Task: estimate the r²SCAN result for Sr3Al3Si2 (Cmcm).
Answer: B_0 47 GPa